Simulation summary

When La2Pd6B (space group R-3m) is calculated with r²SCAN, the mean Bader charge (La) is 1.56 e, the mean Bader charge (Pd) is -0.52 e and the mean Bader charge (B) is 0.02 e.
We ran r²SCAN on MgPd9Te2 (space group P4/mmm) and found that its mean Bader charge (Mg) is 1.61 e, its mean Bader charge (Pd) is -0.26 e and its mean Bader charge (Te) is 0.38 e.
When Bi2 Fe1 Pd1 Ti2 (space group I-42d) is calculated with r²SCAN, the mean Bader charge (Ti) is 1.29 e, the mean Bader charge (Fe) is -0.61 e, the mean Bader charge (Pd) is -1.13 e and the mean Bader charge (Bi) is -0.42 e.
We ran r²SCAN on F13 In1 Sb4 (space group I-4) and found that its mean Bader charge (In) is 0.99 e, its mean Bader charge (Sb) is 2.24 e and its mean Bader charge (F) is -0.77 e.
When Lu3 Pt4 (space group R-3) is calculated with r²SCAN, the mean Bader charge (Lu) is 1.75 e and the mean Bader charge (Pt) is -1.31 e.
We ran r²SCAN on orthorhombic ZnTa2O6 and found that its mean Bader charge (Zn) is 1.43 e, its mean Bader charge (Ta) is 3.06 e and its mean Bader charge (O) is -1.26 e.
We ran r²SCAN on CsLaMo2O8 (space group P-3m1) and found that its mean Bader charge (Cs) is 0.91 e, its mean Bader charge (La) is 2.30 e, its mean Bader charge (Mo) is 2.72 e and its mean Bader charge (O) is -1.08 e.
When Sc3Rh3Ge2Si (space group P-62m) is calculated with r²SCAN, the mean Bader charge (Sc) is 1.60 e, the mean Bader charge (Rh) is -0.97 e, the mean Bader charge (Ge) is -1.09 e and the mean Bader charge (Si) is 0.28 e.
When HfPd2Zn (space group I4/mmm) is calculated with r²SCAN, the mean Bader charge (Hf) is 1.72 e, the mean Bader charge (Pd) is -0.87 e and the mean Bader charge (Zn) is 0.03 e.
We ran r²SCAN on Zr4C2Se (space group R-3m) and found that its mean Bader charge (Zr) is 1.44 e, its mean Bader charge (C) is -2.23 e and its mean Bader charge (Se) is -1.27 e.
When Cd1 Li1 O5 Pu1 (space group C2/c) is calculated with r²SCAN+U, the mean Bader charge (Li) is 0.91 e, the mean Bader charge (Cd) is 1.35 e, the mean Bader charge (Pu) is 2.80 e and the mean Bader charge (O) is -1.01 e.
When Au5 Ge1 Sb4 (space group I4/mmm) is calculated with r²SCAN, the mean Bader charge (Au) is -0.56 e, the mean Bader charge (Ge) is 0.48 e and the mean Bader charge (Sb) is 0.58 e.